At the r2SCAN with HSE06 band edges level, a fluorine dopant on a sulfur site (F_S) in Cd3BeS4 (No. 121) (remark: further charges may be stable) shows a (−/+) thermodynamic transition level above the valence band edge of 1.92 eV and a (−/+) thermodynamic transition level below the conduction band edge of 0.79 eV.
At the r2SCAN with HSE06 band edges level, an indium dopant on a cadmium site (In_Cd) in Cd2SnSiP4 (No. 82) (site 2a at 0 0 0) shows a (0/+) thermodynamic transition level above the valence band edge of 1.94 eV and a (0/+) thermodynamic transition level below the conduction band edge of 0.01 eV.
At the r2SCAN with HSE06 band edges level, a magnesium dopant on a terbium site (Mg_Tb) in Tb3CuSnS7 (No. 173) (remark: further charges may be stable; 4f levels left out) shows a (−/0) thermodynamic transition level above the valence band edge of 0.66 eV and a (−/0) thermodynamic transition level below the conduction band edge of 1.90 eV.
According to r2SCAN meta-GGA, Mo on In's site next to interstitial O in bixbyite In2O3 (Ia-3) has a (+/3+) thermodynamic transition level above the valence band edge of 0.33 eV and a (0/+) thermodynamic transition level above the valence band edge of 1.82 eV.